At the WC level, HfFeAuSi₂ (No. 119) shows a cell volume (Z = 2) of 149.2 Å³.

At the DFT-r2SCAN level, B₂PS (No. 164) shows a cell volume of 105.4 Å³, a number of atoms in the cell of 8 and a volume per atom of 13.18 Å³.